Simulation summary

[r²SCAN] La₅Cu₅O₁₃(100) in P4/m, no. 83, terminated by a half-occupied layer of La, with CuO beneath: moment within spheres of topmost atoms (Cu) = 0.36 μB
[r2SCAN shifted to the HSE06 gap] CsRbZnF₅ in Pmmm, no. 47: theoretical onset above band gap = 0.77 eV, onset of direct absorption at 10 per μm = 2.51 eV, direct absorption at 589 nm = 0.013 per μm, efficiency of an ideal solar cell 0.5 μm thick by direct absorption = 8.9 %
[r²SCAN] Ag2CuGeS4 in Pmn21: field gradient Vzz (Ge) = 0.74 ×10²¹ V/m², field gradient's asymmetry (Ge) = 0.91, quadrupole coupling size (Ge) = 3.50 MHz, highest NQR line (Ge) = 0.543 MHz
[r²SCAN] Ti₅NbC₃ in C2/m, no. 12: formation energy = -0.71 eV/atom
[r2SCAN+rVV10 with HSE06 band edges] Fe(110) on Sc₂Si₂O₇(111) (thortveitite structure): electron barrier = 2.04 eV
[PBEsol] GaAl₂B₂N₅ in R3m, no. 160, ε_biax = -0.75% in the (0001) plane: theoretical band gap = 2.34 eV
[r²SCAN] HoWB₄ in Pbam, no. 55: bulk over shear modulus = 1.12, longitudinal sound speed = 7.03 km/s, transverse sound speed = 4.49 km/s, mean sound speed = 4.93 km/s, Debye temperature = 671 K, minimum lattice thermal conductivity = 1.9 W/(m K)
[r²SCAN] BaPtCuIn₅ in Imm2, no. 44: plasma frequency = 4.31 eV, rms Fermi velocity = 7.21 ×10⁵ m/s, resistivity times mean free path = 20.5 ×10⁻¹⁶ Ω m², lowest plasma frequency = 3.70 eV, highest plasma frequency = 4.89 eV, resistivity times mean free path along best axis = 16.0 ×10⁻¹⁶ Ω m²